| Compound | Symmetry | Theory | Remark | Result |
|---|---|---|---|---|
| orthorhombic Sr3AsN | No. 74 | r2SCAN+rVV10 | - | volume of the unit cell 519.6 Å³; number of atoms in the cell 20 |
| trigonal FeNi3Se4 | No. 164 | r²SCAN | - | volume of the unit cell (Z = 1) 131.8 Å³ |
| rhombohedral CoAg6 | No. 148 | GGA-PBEsol | - | volume of the unit cell (hexagonal axes, Z = 3) 333.0 Å³ |
| orthorhombic Ga5P2As3 | No. 44 | GGA-PBEsol | - | unit cell volume 431.8 Å³; number of formula units Z 2 |
| AgNbO3 | Pm-3m | LDA | - | unit cell volume 60.64 Å³; number of formula units Z 1 |
| rhombohedral AgPt2RhSc4 | No. 166 | r²SCAN | - | conventional cell volume (hexagonal axes, 24 atoms) 428.9 Å³; volume per atom 17.87 Å³ |
| Pt3Zn3Sn2 | Pm | PET-OMat-S (machine-learned potential) | - | volume of the unit cell 141.9 Å³; number of formula units Z 1 |
| Mn5Hg2S6Se | Imm2 | PET-OMat-S (machine-learned potential) | not the ground state | unit cell volume (Z = 2) 676.3 Å³; volume per atom 24.15 Å³ |
| AuInSn2 | P-3m1 | r2SCAN+SOC | - | unit cell volume 105.0 Å³; number of atoms in the cell 4 |
| rhombohedral Li2HF | No. 166 | r²SCAN | - | cell volume V (hexagonal axes) 96.48 Å³; number of formula units Z 3 |
| tetragonal La4Ge2Bi | No. 122 | r²SCAN | - | volume of the unit cell 877.5 Å³; number of formula units Z 4; volume per atom 31.34 Å³ |
| cubic perovskite SnPbO3 | - | GGA-PBE | - | cell volume V 70.12 Å³; number of atoms in the cell 5 |
| monoclinic MoW2S5Te | No. 8 | PET-OMAD-S+D3(BJ) (machine-learned potential) | - | cell volume V 317.5 Å³; number of formula units Z 2 |
| Li3MgGeP3 | Cc | r²SCAN | - | unit cell volume 587.2 Å³; number of atoms in the cell 32; volume per atom 18.35 Å³ |
| cubic Fe5Eu3O12 | No. 230 | BLYP | - | cell volume 2051 Å³; number of formula units Z 8 |
| tetragonal AgAuZr4 | No. 123 | r²SCAN | - | volume of the unit cell (6 atoms) 127.3 Å³ |
| tetragonal WBaO4 | No. 141 | r²SCAN | - | cell volume V 462.7 Å³; number of atoms in the cell 24; volume per atom 19.28 Å³ |
| tetragonal AlIn2Zr | No. 119 | HSE | - | unit cell volume 166.1 Å³; number of formula units Z 2 |
| Rh2IrZn5 | Pnma | r2SCAN+rVV10 | - | volume of the conventional unit cell (32 atoms) 427.2 Å³; volume per atom 13.35 Å³ |
| tetragonal Hg4PtCl2 | No. 140 | r2SCAN+D3 | - | conventional cell volume 617.1 Å³; number of atoms in the cell 28 |
| NiAs-type BiNi | - | r2SCAN+rVV10 | - | volume of the conventional unit cell 75.76 Å³; number of atoms in the cell 4 |
| monoclinic OsIn7As8S32 | No. 5 | r²SCAN | - | unit-cell volume 2522 Å³; number of atoms in the cell 96 |
| monoclinic AgCsS3 | No. 15 | r2SCAN+rVV10 | - | unit cell volume 543.0 Å³; number of formula units Z 4 |
| monoclinic AcRa2SbO6 | No. 4 | HSE | - | unit-cell volume (20 atoms) 350.4 Å³ |
| trigonal PtHf2S4Se2 | No. 156 | MACE-MPA-0+D3(BJ) (machine-learned potential) | - | conventional cell volume 192.7 Å³; number of formula units Z 1; volume per atom 21.41 Å³ |
| MoIr2Si2 | P-3m1 | HSE | - | unit-cell volume (Z = 1) 72.72 Å³ |
| trigonal ordered Sn0.5Ge0.5 | No. 156 | GFN1-xTB (tight binding) | - | conventional cell volume (8 atoms) 226.4 Å³ |
| K2PtBi2 | P21/c | r2SCAN+rVV10 | - | cell volume (10 atoms) 300.0 Å³; volume per atom 30.00 Å³ |
| monoclinic ZnLa2O4 | No. 12 | r²SCAN | - | conventional cell volume 471.8 Å³; number of atoms in the cell 28; volume per atom 16.85 Å³ |
| fluorite HfO2 | - | TPSS | - | unit cell volume 129.5 Å³; number of atoms in the cell 12 |
| α-PbMgNa2 | - | SevenNet-l3i5+D3(BJ) (machine-learned potential) | - | volume of the unit cell (Z = 2) 220.8 Å³ |
| trigonal ordered Mg0.5Zn0.5S | No. 156 | r²SCAN | - | conventional cell volume 84.25 Å³; number of atoms in the cell 4; volume per atom 21.06 Å³ |